First-principles data

HfTaWB2 (space group Amm2) by r²SCAN => shear modulus 170 GPa, Young's modulus 418 GPa